DFT results

r2SCAN+rVV10 gives Aea2 Si2CN4(100) on Fm-3m Pd(111) (remark: an idealized interface; this method failed its lab check) a clamped-ion inverse interface capacitance of -4.0 m²/F and a ΔEOT in the optical (ion-clamped) limit of -1.4 Å.